TlInCl3 in R3; SevenNet-0 (machine-learned potential); unit cell volume (hexagonal axes) 999.9 Å³; number of atoms in the cell 30; volume per atom 33.33 Å³
Pt<sub>3</sub>OsSc<sub>4</sub> in Im-3m, No. 229; r²SCAN; unit cell volume 276.6 Å³; number of formula units Z 2
SnZrHfN in P-6m2, No. 187; LAK; unit cell volume 140.0 Å³; number of atoms in the cell 8
Br2Cl2CsY in R3m; r²SCAN; unit cell volume (hexagonal axes, 18 atoms) 620.1 Å³; volume per atom 34.45 Å³
Sc<sub>8</sub>CaSiS<sub>10</sub> in P-1, No. 2; r²SCAN; unit cell volume 408.2 Å³; number of atoms in the cell 20
3R-copper indium oxide; GGA-PBEsol; unit cell volume (hexagonal axes, 12 atoms) 162.9 Å³
ZnPbS<sub>2</sub> in P3m1, No. 156; revPBE; unit cell volume (Z = 1) 114.1 Å³
Ca<sub>2</sub>STe in P4/mmm, No. 123; vdW-DF-C09; unit cell volume 108.3 Å³; number of formula units Z 1
Al<sub>4</sub>ZnLiSb<sub>5</sub> in I-4, No. 82; r²SCAN; unit cell volume (22 atoms) 597.1 Å³
molybdenum dinitride (MoN<sub>2</sub>) in I-42d, No. 122; r2SCAN+rVV10; unit cell volume 286.7 Å³; number of atoms in the cell 12
AuSc<sub>2</sub>Ag in Fm-3m, No. 225; DFT-LDA; unit cell volume (16 atoms) 294.1 Å³
H<sub>5</sub>O<sub>2</sub>Cl in P2/m, No. 10; optB86b-vdW; unit cell volume (8 atoms) 91.04 Å³; volume per atom 11.38 Å³
face-centered cubic gold; GGA-PBE; unit cell volume (4 atoms) 71.82 Å³
Mg<sub>2</sub>B<sub>24</sub>C in P-4n2, No. 118; r²SCAN; unit cell volume 406.6 Å³; number of formula units Z 2
NbK<sub>3</sub>Se<sub>4</sub> in I-43m, No. 217; HSE; unit cell volume (16 atoms) 531.0 Å³; volume per atom 33.19 Å³
Co3Te8 in R-3; r2SCAN+rVV10; unit cell volume (hexagonal axes) 758.3 Å³; number of formula units Z 3
AlScMgO<sub>4</sub> in R3m, No. 160; r2SCAN+rVV10; unit cell volume (hexagonal axes) 224.3 Å³; number of atoms in the cell 21
PbSb2O6 in P-31m; r²SCAN; unit cell volume 132.5 Å³; number of atoms in the cell 9
SnPdMgLi in F-43m, No. 216; HSE; unit cell volume 269.6 Å³; number of atoms in the cell 16
indium monoantimonide (InSb) in P6<sub>3</sub>/mmc, No. 194; r²SCAN; unit cell volume 114.3 Å³; number of formula units Z 2; volume per atom 28.57 Å³
PbCd<sub>4</sub>STe<sub>4</sub> in R3m, No. 160; GGA-PBEsol; unit cell volume (hexagonal axes, 30 atoms) 1021 Å³; volume per atom 34.05 Å³
GaIn<sub>2</sub>P<sub>3</sub> in Imm2, No. 44; GGA-PBEsol; unit cell volume 282.0 Å³; number of formula units Z 2
vacancy-ordered double perovskite cesium chlorostannate; GGA-PBE; unit cell volume (Z = 4) 1237 Å³
SnIn<sub>3</sub> in Cm, No. 8; r²SCAN; unit cell volume 235.9 Å³; number of formula units Z 2
In<sub>2</sub>Zn<sub>2</sub>CdO<sub>6</sub> in R3m, No. 160; SevenNet-0 (machine-learned potential); unit cell volume (hexagonal axes, 33 atoms) 462.6 Å³; volume per atom 14.02 Å³
Hf<sub>6</sub>O in P-31m, No. 162; CHGNet 0.3.0 (machine-learned potential); unit cell volume 137.1 Å³; number of formula units Z 1; volume per atom 19.59 Å³
Cu<sub>2</sub>AuBa<sub>2</sub> in R-3m, No. 166; HSE; unit cell volume (hexagonal axes) 516.0 Å³; number of formula units Z 3
ordered GaSe<sub>0.25</sub>S<sub>0.75</sub> in C2/m, No. 12; PET-OMat-S+D3(BJ) (machine-learned potential); unit cell volume 714.1 Å³; number of atoms in the cell 32
GaIn<sub>3</sub>N<sub>3</sub>Sb in Pm, No. 6; PET-MAD-S 1.6 (machine-learned potential); unit cell volume 150.5 Å³; number of atoms in the cell 8
BiTaO4 in I41/amd; GGA-PBEsol; unit cell volume 375.0 Å³; number of formula units Z 4
Pb<sub>3</sub>SnSe<sub>2</sub>Te<sub>2</sub> in Fmm2, No. 42; GGA-PBEsol; unit cell volume (Z = 4) 988.7 Å³; volume per atom 30.90 Å³
In<sub>2</sub>Rh in P4/mmm, No. 123; vdW-DF-cx; unit cell volume (3 atoms) 63.90 Å³